NaHg5 (Cmmm) | r²SCAN | unscreened plasma energy of free electrons 6.08 eV | least unscreened plasma energy over polarisations 5.94 eV | lowest plasmon 6.89 eV | plasmonic quality −ε1/ε2 at 633 nm 0.03 | sunlight absorbed by an opaque piece 35 % | daylight through a 10 nm film 23 %
tetragonal Pd7CaTe2 (I4/mmm) | r²SCAN | unscreened plasma energy of free electrons 4.19 eV | lowest plasmon 11.47 eV | sunlight absorbed by an opaque piece 44 % | daylight through a 10 nm film 27 % | width of hyperbolic range 0.00 eV | mean interband ε2 from 800 to 2500 nm 25
tetragonal Al2Mg9Sr (I4_1/amd) | r²SCAN | unscreened plasma energy of free electrons 3.32 eV | least unscreened plasma energy over polarisations 3.09 eV | lowest plasmon 11.02 eV | plasmonic quality −ε1/ε2 at 633 nm 1.0 | sunlight absorbed by an opaque piece 22 % | daylight through a 10 nm film 17 %
tetragonal Ga5ZnCo4 (P4/mmm) | r²SCAN | unscreened plasma energy of free electrons 3.86 eV | least unscreened plasma energy over polarisations 2.21 eV | lowest plasmon 17.42 eV | sunlight absorbed by an opaque piece 42 % | daylight through a 10 nm film 20 % | width of hyperbolic range 0.00 eV